Calculated properties

Compound	Space group	Case	Theory	Average lattice thermal conductivity at 300 K from the Boltzmann transport equation (HSE06) [W/mK]	Smallest eigenvalue of κ$_{lat}$ (HSE06, phonon BTE, T = 300 K) [W/mK]	HSE06 Boltzmann-transport lattice thermal conductivity anisotropy (highest/lowest direction) at 300 K	Average frequency-normalised phonon broadening at 300 K at the HSE06 level [%]	Proportion of κ$_{lat}$ carried by interband phonon tunnelling at 300 K in HSE06 [%]
HfLu$_{4}$Ba$_{4}$O$_{12}$	P-3, no. 147	temperature: 300	Boltzmann equation in the hybrid HSE06	3.66	3.47	1.08	3.1	13